Computed values

With PET-OMAD-S (machine-learned potential), we obtain for HfNbSn (I4/mmm) a conventional cell volume (Z = 4) of 245.5 Å³. Calculations on cubic cadmium telluride with DFT (PBEsol) yield a unit cell volume of 273.7 Å³ and a number of atoms in the cell of 8. Calculations on NbRuSi (P-62m) with PET-MAD-S 1.6 (machine-learned potential) yield a unit cell volume (Z = 3) of 131.6 Å³ and a volume per atom of 14.63 Å³. Calculations on Ni4Re (I4/m) with DFT (PBE) yield a volume of the conventional unit cell of 115.0 Å³ and a number of formula units Z of 2. Calculations on Zr4SiC2Sb (P-6m2) with r2SCAN meta-GGA yield a unit cell volume of 136.7 Å³ and a number of formula units Z of 1. With r²SCAN+rVV10, we obtain for C2Ge2La5 (Pbam) a unit-cell volume (18 atoms) of 455.8 Å³. With MACE-MPA-0 (machine-learned potential), we obtain for Pt3Ru5 (C2/m) a unit cell volume (16 atoms) of 231.2 Å³. With r²SCAN+rVV10, we obtain for Sb3Si2 (P21/m) a unit cell volume of 2156 Å³ and a number of atoms in the cell of 80. With DFT (PBE), we obtain for Zr4Co4BiSb3 (P-43m) a unit cell volume (Z = 1) of 230.1 Å³ and a volume per atom of 19.17 Å³. Calculations on Al2CdTe4 (I-42m) with r2SCAN meta-GGA yield a unit cell volume (14 atoms) of 459.1 Å³. With HSE06+D3, we obtain for barium oxide (Cmcm) a volume of the unit cell of 162.2 Å³ and a number of formula units Z of 4. With r²SCAN+U+rVV10, we obtain for Cl8SnV3 (R-3m) a unit cell volume (hexagonal axes) of 860.0 Å³ and a number of formula units Z of 3. Calculations on As2FeRhSr (I-4m2) with PET-OMat-S (machine-learned potential) yield a unit cell volume of 195.1 Å³ and a number of formula units Z of 2. Calculations on SiTi5 (R32) with rMS-RPBEl yield a unit cell volume (hexagonal axes) of 294.6 Å³ and a number of atoms in the cell of 18. Calculations on wurtzite-derived MoN4Zn3 with HSE06 hybrid DFT yield a volume of the conventional unit cell of 195.0 Å³ and a number of formula units Z of 2. With DFT (PBEsol), we obtain for As2BeCs2K2 (R-3m) a volume of the unit cell (hexagonal axes) of 794.0 Å³ and a number of atoms in the cell of 21.